| Compound | Symmetry | Theory | Remark | Result |
|---|---|---|---|---|
| Hf3InN | Cmcm | r²SCAN | - | cell volume V 353.2 Å³; number of atoms in the cell 20 |
| MoO3-II | P21/m | LDA | - | volume of the unit cell (8 atoms) 95.04 Å³; volume per atom 11.88 Å³ |
| K2SnSe3 | P21/c | r²SCAN+rVV10 | - | cell volume (Z = 4) 808.1 Å³ |
| Ag2N2C2SO | Pm | MACE-MPA-0+D3(BJ) (machine-learned potential) | doubtful: it relaxed to a cell whose proportions differ from the given one's by over 8% | volume of the conventional unit cell 135.5 Å³; number of formula units Z 1 |
| 2H-AlN | - | AM05 | - | unit-cell volume 42.06 Å³; number of atoms in the cell 4; volume per atom 10.51 Å³ |
| La3YTa2Nb2O16 | C2 | r²SCAN | - | unit cell volume (48 atoms) 646.1 Å³ |
| KC | P-62m | LDA | - | volume of the conventional unit cell 256.5 Å³; number of formula units Z 6 |
| Ti4CN | F222 | PBEsol | - | cell volume V (24 atoms) 304.3 Å³; volume per atom 12.68 Å³ |
| Mg16TeSe12S3 | P63/mmc | r²SCAN | - | unit cell volume 1304 Å³; number of formula units Z 2; volume per atom 20.37 Å³ |
| half-Heusler TaFeSb | - | PET-OMAD-S (machine-learned potential) | - | cell volume V (12 atoms) 204.3 Å³; volume per atom 17.02 Å³ |
| Cs2MgH4 | I4/mmm | r²SCAN | - | unit cell volume (Z = 2) 273.5 Å³ |
| CaRh3SiGe | P-6m2 | r²SCAN+D3(BJ)-ATM+SOC | - | unit cell volume (6 atoms) 98.51 Å³ |
| VRuAg2 | P4/nmm | r²SCAN | - | cell volume V 123.5 Å³; number of formula units Z 2 |
| Pt2SSe3 | Pm | r²SCAN+D3(BJ) | - | volume of the conventional unit cell 246.9 Å³; number of formula units Z 2; volume per atom 20.58 Å³ |
| Nb2MoAu2 | I4/mmm | r²SCAN+SOC | - | cell volume 170.8 Å³; number of formula units Z 2 |
| Li13Sn5 | P-3m1 | SevenNet-0 (machine-learned potential) | - | volume of the unit cell (Z = 1) 325.6 Å³ |